PBE run on ScInO₃ (space group No. 155) (remark: doubtful) finished: harmonic average of the effective mass of holes over crystal directions = 1.465 mₑ